CaZnSSe in #115; r²SCAN; unit cell volume: 212.6 Å³; number of formula units Z: 2
Ti4NbGe3 in #140; r²SCAN; unit cell volume (32 atoms): 516.0 Å³
α-GeTe in #160; rev-vdW-DF2; unit cell volume (hexagonal axes, 6 atoms): 165.6 Å³
Be2Si2PSb3 in C2; MACE-MPA-0 (machine-learned potential); unit cell volume: 363.2 Å³; number of formula units Z: 2
Ga3AlP3Sb in #25; GGA-PBEsol; unit cell volume: 176.7 Å³; number of formula units Z: 1
Bi2AlS4I in C2/m; r2SCAN+rVV10; unit cell volume (16 atoms): 408.8 Å³
SbBP2 in #156; rev-vdW-DF2; unit cell volume (Z = 3): 239.9 Å³
zincblende CdSe in #216; r2SCAN+rVV10; unit cell volume: 227.2 Å³; number of atoms in the cell: 8